First-principles data

According to r2SCAN meta-GGA, Ca₂ZnIn₃ in Cm has a bulk modulus of 46 GPa.

According to PET-OMAD-S (machine-learned potential), ZrIrSi in Pnma has a bulk modulus of 193 GPa.